With r²SCAN+rVV10, we obtain for V8N(110) (P42/mnm)/Ba2PdF6(100) (Cmce), fit 2 (remark: this method failed a lab check: work of separation) an ideal work of separation of 2.19 J/m2.

With r²SCAN+rVV10, we obtain for ScAl3(110) (Pm-3m)/LaCuOS(102) (P4/nmm) (remark: this method failed a lab check: work of separation) an ideal work of separation of 1.72 J/m2.

Calculations on Pt(110) (Fm-3m)/CuAlO2(01-12) (R-3m) with r²SCAN+rVV10 (remark: this method failed a lab check: work of separation) yield an ideal work of separation of 1.57 J/m2.

With r²SCAN+rVV10, we obtain for TaSb2(20-1) (C2/m)/FeP2(010) (Pnnm) (remark: this method failed a lab check: work of separation) an ideal work of separation of 1.49 J/m2.

With r²SCAN+rVV10, we obtain for V6Si5(010) (Ibam)/AlN(10-10) (P63mc) (remark: this method failed a lab check: work of separation) an ideal work of separation of 2.36 J/m2.

Calculations on Bi(0001) on LiCl(110) (rock salt structure) with r²SCAN+rVV10 (remark: this method failed a lab check: a work of adhesion's change between two substrates) yield an ideal work of separation of 0.21 J/m2, a work of adhesion W_ad (at most 2γ_metal) of 0.21 J/m2 and a contact angle (CA) of 110 °.

With r²SCAN+rVV10, we obtain for MgI2(0001) (P-3m1)/Te2O5(001) (P21) an ideal work of separation of 0.184 J/m2, a shortest nearest-neighbour distance across the interface of 3.29 Å and an interface dipole potential of -0.202 eV.

Calculations on Mo5Ge3(100) (I4/mcm)/Zr3GeO8(001) (I-42m) with r²SCAN+rVV10 (remark: this method failed a lab check: work of separation) yield an ideal work of separation of 1.36 J/m2.

Calculations on LaMg(100) (Pm-3m)/Sr3Ti2O7(001) (I4/mmm) with r²SCAN+rVV10 (remark: this method failed a lab check: work of separation) yield an ideal work of separation of 1.80 J/m2.

Calculations on Im-3m Na(110) on P6422 TaSi2(10-10), fit 3 with r²SCAN+rVV10 yield an ideal work of separation of 1.41 J/m2, a shortest nearest-neighbour distance across the interface of 2.82 Å and an interfacial contact potential of -1.48 eV.

With r²SCAN+rVV10, we obtain for Nb2Se3(10-1) (P21/m)/LiI(110) (Fm-3m) (remark: this method failed a lab check: work of separation) an ideal work of separation of 0.269 J/m2.

Calculations on V2AlC(0001) (P63/mmc)/Ir3Si4(100) (Pnma) with r²SCAN+rVV10 yield an ideal work of separation of 4.49 J/m2, a shortest nearest-neighbour distance across the interface of 2.25 Å and an interfacial contact potential of 0.05 eV.

Calculations on Fm-3m KCl(110) on F-43m TmNiSb(110), fit 2 with r²SCAN+rVV10 yield an ideal work of separation of 1.00 J/m2, a shortest nearest-neighbour distance across the interface of 2.70 Å and an interface dipole potential of -2.37 eV.

Calculations on HfIr3(110) (Pm-3m)/Pb2ZrTiO6(110) (I4mm) [perovskite (100)] with r²SCAN+rVV10 (remark: this method failed a lab check: work of separation) yield an ideal work of separation of 2.53 J/m2.

With r²SCAN+rVV10, we obtain for CuAl(001) (C2/m)/AgGaS2(101) (I-42d) (remark: this method failed a lab check: work of separation) an ideal work of separation of 1.53 J/m2.

Calculations on AlP(100) (F-43m)/Cu2WS4(001) (I-42m) with r²SCAN+rVV10 yield an ideal work of separation of 0.58 J/m2, a shortest nearest-neighbour distance across the interface of 2.51 Å and an interface dipole potential of 1.15 eV.

With r²SCAN+rVV10, we obtain for bilayer FeTe (remark: this method failed a lab check: work of separation) a W_sep of 0.348 J/m2.

Calculations on P-62m Pd2Si(0001) on P63/mmc WS2(0001) with r²SCAN+rVV10 (remark: this method failed a lab check: work of separation) yield an ideal work of separation of 1.02 J/m2.

With r²SCAN+rVV10, we obtain for F-43m GaAs(110) on Pnnm OsAs2(001), fit 2 an ideal work of separation of 1.79 J/m2, a shortest nearest-neighbour distance across the interface of 2.46 Å and an interface dipole potential of -0.0621 eV.

Calculations on a Sb(0001) coating on B2O3(01−11) with r²SCAN+rVV10 (remark: this method failed a lab check: a work of adhesion's change between two substrates) yield an ideal work of separation of 0.180 J/m2, a work of adhesion W_ad (at most 2γ_metal) of 0.178 J/m2 and a contact angle (CA) of 114 °.

Calculations on TiSe(10-10) (P63/mmc)/MgAg(110) (Pm-3m) with r²SCAN+rVV10 yield an ideal work of separation of 1.03 J/m2, a shortest nearest-neighbour distance across the interface of 2.53 Å and an interfacial contact potential of -0.00103 eV.

Calculations on Sr(10-10) (P63/mmc)/Ba2ZrO4(001) (I4/mmm) with r²SCAN+rVV10 (remark: this method failed a lab check: work of separation) yield an ideal work of separation of 0.70 J/m2.

With r²SCAN+rVV10, we obtain for CuSe2(010) (Pnnm)/InGaAs2(100) (P-4m2) [zincblende (110)] (remark: this method failed a lab check: work of separation) an ideal work of separation of 0.464 J/m2.

Calculations on Hf(10-11) (P63/mmc)/HfO2(110) (Pca21) with r²SCAN+rVV10 (remark: this method failed a lab check: work of separation) yield an ideal work of separation of 2.43 J/m2.